K3Rb3H4Cl2 (C2) by PET-MAD-S 1.6 (machine-learned potential) => cell volume V (24 atoms) 676.6 Å³
gamma-P3N5 (Imm2) by PBE => volume of the conventional unit cell (16 atoms) 155.0 Å³, volume per atom 9.690 Å³
K₂MgSb (P4/nmm, #129) by r2SCAN => conventional cell volume (16 atoms) 679.0 Å³
Ag₃Cd (P6₃/mmc, #194) by PET-MAD-S 1.6 (machine-learned potential) => volume of the conventional unit cell (Z = 2) 143.9 Å³, volume per atom 17.98 Å³
RuB2 (Pmmn) by HSE06 => cell volume 52.88 Å³, number of formula units Z 2
Y₃AlN (Pm3̄m, #221) by r2SCAN => unit cell volume 108.4 Å³, number of atoms in the cell 5, volume per atom 21.69 Å³
NaLiGe₂Ta₂O₁₀ (C2, #5) by PBE => conventional cell volume 411.8 Å³, number of formula units Z 2
AgIn6Sb (P4/mmm) by MACE-MPA-0 (machine-learned potential) (remark: doubtful: it relaxed to a cell whose proportions differ from the given one's by over 8%) => cell volume 207.9 Å³, number of atoms in the cell 8
V₂Al (I4/mmm, #139) by MS-PBEl => conventional cell volume (6 atoms) 85.27 Å³, volume per atom 14.21 Å³
SrMn₂C₂ (I4/mmm, #139) by PBEsol (remark: doubtful: it relaxed to a cell whose proportions differ from the given one's by over 8%) => unit cell volume (10 atoms) 130.9 Å³
BaCa₂Al (P4/mmm, #123) by HISS+SOC => volume of the unit cell 156.3 Å³, number of formula units Z 1, volume per atom 39.07 Å³
W3Nb4 (R-3m) by r2SCAN => unit-cell volume (hexagonal axes) 369.1 Å³, number of atoms in the cell 21, volume per atom 17.57 Å³
TaTe₂Br₆ (P1̄, #2) by r2SCAN+D4 => unit cell volume (18 atoms) 607.1 Å³
V2Fe4Al3 (P-3m1) by r2SCAN => conventional cell volume 111.2 Å³, number of formula units Z 1, volume per atom 12.36 Å³
Ho₅AsS₄ (Immm, #71) by r2SCAN => volume of the unit cell (20 atoms) 423.8 Å³
MgTaNiIr (F4̄3m, #216) by r2SCAN => unit cell volume (16 atoms) 236.5 Å³
KMgAlP₂ (Cccm, #66) by LAK => cell volume (Z = 4) 476.4 Å³
B2 TaW by r2SCAN => cell volume (2 atoms) 33.77 Å³
Ge₃S₄Te₂ (C2/m, #12) by r2SCAN+D3(BJ) => unit cell volume (Z = 2) 437.2 Å³
Eu₂ZnGe₂OS₆ (P4̄2₁m, #113) by BLYP => unit cell volume 584.9 Å³, number of formula units Z 2
ZrGeSi₂O₈ (C2, #5) by r2SCAN => unit cell volume 391.0 Å³, number of formula units Z 2, volume per atom 16.29 Å³
4H-AgI (P63mc) by HSE06+D3 => volume of the unit cell (Z = 4) 266.2 Å³
HgZn₂Te₃ (Cc, #9) by r2SCAN+rVV10 => unit cell volume 725.5 Å³, number of formula units Z 4
MgBeZn₂Se₄ (Fmm2, #42) by MACE-MPA-0 (machine-learned potential) => cell volume 728.3 Å³, number of atoms in the cell 32
WSi₂ (P6/mmm, #191) by r2SCAN => unit-cell volume (Z = 1) 41.13 Å³, volume per atom 13.71 Å³
RbLuO₂ (R3̄m, #166) by r2SCAN => unit-cell volume (hexagonal axes, 12 atoms) 196.2 Å³
ScFeAu4 (P4/mmm) by r2SCAN => volume of the unit cell 103.4 Å³, number of formula units Z 1
Ca₃Au₇Sn₂Ge₂ (Imm2, #44) by r2SCAN => volume of the unit cell (Z = 2) 591.4 Å³
Sc₂AlO (P6₃/mmc, #194) by HSE12s => volume of the conventional unit cell (Z = 2) 124.2 Å³
tetradymite-type Sb₂SeTe₂ (R3̄m, #166) by r2SCAN+D4 => unit-cell volume (hexagonal axes, Z = 3) 467.1 Å³
FrPtF6 (R-3m) by r2SCAN-L => unit cell volume (hexagonal axes, 24 atoms) 439.6 Å³
Tl₂SnTe (I4̄2d, #122) by GAM => unit cell volume 726.7 Å³, number of formula units Z 4